Calculated properties

GaNbMoO7 (P1) was studied in r²SCAN+rVV10, where its unit cell volume equals 888.0 Å³ and its number of formula units Z equals 8.

AgBO2 (C2/c) was studied in rev-vdW-DF2, where its volume of the conventional unit cell (Z = 4) equals 196.6 Å³ and its volume per atom equals 12.28 Å³.

KCo2F6 (P21/m) was studied in r²SCAN+U, where its cell volume V (Z = 2) equals 247.1 Å³ and its volume per atom equals 13.73 Å³.

SrCdBi2 (I4/mmm) was studied in PBE, where its unit cell volume equals 511.7 Å³, its number of formula units Z equals 4 and its volume per atom equals 31.98 Å³.